Calculated properties

compound & space group & system & lab value & theory & remark & result \\
\hline
La-Pt-Ga-Al compound La$_{2}$Pt$_{3}$GaAl$_{4}$ & P$\bar{4}$m2, No. 115 & - & - & r²SCAN & - & energy above the hull (EAH) 34 meV atom⁻¹; E$_{coh}$ 5.28 eV atom⁻¹; total density of states (TDOS) at E$_{F}$ 0.63 per eV per atom; band value of the electronic specific heat coefficient 14.8 mJ/(mol K²); calculated density 8.76 g/cm³; formation energy with SOC -1.060 eV atom⁻¹ \\
hexagonal europium sesquioxide (Eu2O3) & - & - & Eu2O3 (Ia-3): standard entropy 146 J/(mol K) (298 K) & r²SCAN & - & vibrational contribution to the entropy at 50 K 12.0 J/(mol K); vibrational contribution to the entropy at 100 K 37.0 J/(mol K); vibrational contribution to the entropy at 200 K 87.0 J/(mol K); vibrational contribution to the entropy at 298 K 126.5 J/(mol K); vibrational contribution to the entropy at 600 K 206.5 J/(mol K); vibrational contribution to the entropy at 1000 K 268.5 J/(mol K) \\
Ir-Ga-Al compound Ir$_{2}$GaAl & P4/mmm, No. 123 & - & - & PET-OMAD-S (machine-learned potential) & - & lowest zone-centre optic mode frequency (negative when imaginary) 92.54 cm^-1; average linear CTE at room temperature 9.516 ppm/K; thermodynamic Grüneisen parameter γ$_{th}$ at room temperature 2.269; C$_{p}$ at room temperature 94.20 J/(mol K); 298.15 K entropy 126.68 J/(mol K) \\
Mg-Mn-Ga compound Mg$_{6}$MnGa$_{2}$ & Cm, No. 8 & - & - & r²SCAN & - & energy above the hull (EAH) 85 meV atom⁻¹; E$_{coh}$ 2.17 eV atom⁻¹; total density of states (TDOS) at E$_{F}$ 0.49 per eV per atom; band value of the electronic specific heat coefficient 10.44 mJ/(mol K²); calculated density 3.20 g/cm³ \\
K2BaHgAs2 & Pmc21 & - & - & r2SCAN+rVV10 & - & energy above the hull (EAH) 14 meV atom⁻¹; E$_{coh}$ 2.58 eV atom⁻¹; total density of states (TDOS) at E$_{F}$ 0.012 per eV per atom; band value of the electronic specific heat coefficient 0.18 mJ/(mol K²); calculated density 5.05 g/cm³; formation energy with SOC -0.773 eV atom⁻¹ \\
CsGdZnSe3 & Cmcm & - & - & r2SCAN+rVV10 & - & constant-volume heat capacity (Cv, 50 K) 69.0 J/(mol K); constant-volume heat capacity (Cv, 100 K) 115.2 J/(mol K); constant-volume heat capacity (Cv, 200 K) 139.2 J/(mol K); constant-volume heat capacity (Cv, 298 K) 144.6 J/(mol K); constant-volume heat capacity (Cv, 600 K) 148.2 J/(mol K); constant-volume heat capacity (Cv, 1000 K) 149.4 J/(mol K) \\
Ni-Cu-In compound Ni$_{4}$Cu$_{3}$In & Pmma, No. 51 & - & - & r²SCAN & - & energy above the hull (EAH) 83 meV atom⁻¹; E$_{coh}$ 4.06 eV atom⁻¹; total density of states (TDOS) at E$_{F}$ 0.59 per eV per atom; band value of the electronic specific heat coefficient 11.20 mJ/(mol K²); calculated density 9.40 g/cm³ \\
Mg-Pt-Bi compound Mg$_{8}$PtBi$_{2}$ & C2/m, No. 12 & - & - & r²SCAN & - & energy above the hull (EAH) 100 meV atom⁻¹; E$_{coh}$ 2.46 eV atom⁻¹; total density of states (TDOS) at E$_{F}$ 0.27 per eV per atom; band value of the electronic specific heat coefficient 7.0 mJ/(mol K²); calculated density 5.00 g/cm³; formation energy with SOC -0.264 eV atom⁻¹ \\
La-Pt-Sn compound La$_{2}$PtSn$_{2}$ & C2/m, No. 12 & - & - & r²SCAN & - & energy above the hull (EAH) 16 meV atom⁻¹; E$_{coh}$ 5.06 eV atom⁻¹; total density of states (TDOS) at E$_{F}$ 0.62 per eV per atom; band value of the electronic specific heat coefficient 7.25 mJ/(mol K²); calculated density 8.58 g/cm³; formation energy with SOC -1.041 eV atom⁻¹ \\
Pt2NiGa & P4/mmm & +2.25% shear strain between [001] and [100] & - & PBEsol+DMFT & - & Sommerfeld coefficient 17.436 mJ/(mol K²) \\
Ti$_{3}$PdNi$_{3}$P$_{4}$ (titanium palladium nickel phosphide) & Pm, No. 6 & - & - & PBEsol+DMFT & - & Sommerfeld coefficient 8.15 mJ/(mol K²) \\
Sc-Pt-Ni compound ScPt$_{2}$Ni & Cmmm, No. 65 & - & - & PBEsol+DMFT & - & Sommerfeld coefficient 17.212 mJ/(mol K²) \\
delta′-NbN & P63/mmc & at 10 GPa & NbN (cubic, Fm-3m) at ambient pressure: linear thermal expansion coefficient 10.1 10⁻⁶/K (293 to 1273 K); NbN (fcc, Fm-3m) at ambient pressure: linear thermal expansion coefficient 10.1 10⁻⁶/K; NbN (phase not stated) at ambient pressure: heat capacity 38.99 J/(mol K) (298.15 K) & r²SCAN & - & lowest zone-centre optic mode frequency (negative when imaginary) 185.1 cm^-1; average linear CTE at room temperature 4.060 ppm/K; in-plane (⊥ c) coefficient of linear thermal expansion at room temperature 5.185 ppm/K; linear thermal expansion coefficient parallel to the c axis at room temperature 1.810 ppm/K; thermodynamic Grüneisen parameter γ$_{th}$ at room temperature 1.583; C$_{p}$ at room temperature 36.32 J/(mol K) \\
Nb-Fe-Au compound Nb$_{2}$FeAu & P4/mmm, No. 123 & - & - & r²SCAN & - & energy above the hull (EAH) 112 meV atom⁻¹; E$_{coh}$ 5.26 eV atom⁻¹; total density of states (TDOS) at E$_{F}$ 0.82 per eV per atom; band value of the electronic specific heat coefficient 7.72 mJ/(mol K²); calculated density 11.31 g/cm³; formation energy with SOC -0.035 eV atom⁻¹ \\
Y-Ag-Al compound Y$_{6}$Ag$_{5}$Al & Cmmm, No. 65 & - & - & r²SCAN & - & energy above the hull (EAH) 3 meV atom⁻¹; E$_{coh}$ 3.90 eV atom⁻¹; total density of states (TDOS) at E$_{F}$ 0.59 per eV per atom; band value of the electronic specific heat coefficient 16.6 mJ/(mol K²); calculated density 6.37 g/cm³ \\
Sc-Ni compound ScNi & Pm$\bar{3}$m, No. 221 & - & - & r2SCAN, harmonic & - & ω$_{upper}$/ω$_{lower}$ of the lowest phonon gap (r2SCAN, 1 if none) 1; zero-point energy E$_{ZP}$ from r2SCAN phonons 29.9 meV atom⁻¹; phonon entropy at 298 K calculated with r2SCAN 68.0 J/(mol K) \\
melt-quenched amorphous (In$_{2}$O$_{3}$)$_{0.852}$(MgO)$_{0.148}$ & - & - & - & r2SCAN+rVV10 & a learned potential made the glass & vibrational contribution to the entropy at room temperature 2.67 k_B per atom; energy of zero-point motion 60.2 meV atom⁻¹ \\
Mo-Mn-Fe-Zn compound MoMnFeZn & F$\bar{4}$3m, No. 216 & (001)-plane biaxial strain: -1.5% & - & PBEsol+DMFT & - & Sommerfeld coefficient 29.272 mJ/(mol K²) \\
Fe-Rh-Ir compound Fe$_{6}$RhIr & P4/mmm, No. 123 & - & - & r²SCAN & - & energy above the hull (EAH) 8 meV atom⁻¹; E$_{coh}$ 5.23 eV atom⁻¹; total density of states (TDOS) at E$_{F}$ 0.31 per eV per atom; band value of the electronic specific heat coefficient 5.92 mJ/(mol K²); calculated density 10.31 g/cm³; formation energy with SOC -0.155 eV atom⁻¹ \\
Nb$_{2}$B$_{3}$ (niobium boride) & Cmcm, No. 63 & - & - & ab initio molecular dynamics (r2SCAN, at a learned potential's melting point) & - & latent heat of fusion (AIMD) 335.0 kJ/mol; (V$_{liquid}$ − V$_{solid}$)/V$_{solid}$ at T$_{m}$ 14.0 %; AIMD crystal volume at the calculated melting temperature 11.05 Å^3/atom; DFT-MD liquid density ρ$_{L}$ at the computed T$_{m}$ 5.76 g/cm³; AIMD density of states at the Fermi level of the liquid at the calculated melting point 0.48 per eV and atom \\
Tl$_{2}$PbS$_{3}$ (thallium lead sulfide) & Immm, No. 71 & - & - & r2SCAN+rVV10 & - & energy above the hull (EAH) 38 meV atom⁻¹; E$_{coh}$ 3.25 eV atom⁻¹; total density of states (TDOS) at E$_{F}$ 0.38 per eV per atom; band value of the electronic specific heat coefficient 5.34 mJ/(mol K²); calculated density 7.96 g/cm³; formation energy with SOC -0.332 eV atom⁻¹ \\
Ba2SmMgN3 & C2/m & - & - & PET-OMat, harmonic, on a structure that the potential relaxed and DFT didn't & - & upper-to-lower edge frequency ratio of the lowest phonon band gap (machine-learning potential, 1 if no gap) 1.28; E$_{ZP}$ (ML potential) 44.1 meV atom⁻¹; MLIP vibrational entropy S$_{vib}$ at 298 K 205.1 J/(mol K) \\
Ca$_{2}$Fe$_{9}$O$_{13}$ (calcium iron oxide) & C2/m, No. 12 & - & - & r²SCAN & - & energy above the hull (EAH) 52 meV atom⁻¹; E$_{coh}$ 5.27 eV atom⁻¹; total density of states (TDOS) at E$_{F}$ 0.26 per eV per atom; band value of the electronic specific heat coefficient 14.4 mJ/(mol K²); calculated density 5.24 g/cm³ \\
Pd-alloyed CuAl (Pd site fraction 4/10 on the Cu sublattice) & - & - & - & r²SCAN & - & relative formation volume -0.290 %; energy of formation ΔE$_{f}$ -0.495 eV/atom; energy relative to competing phases 0.027 eV/atom \\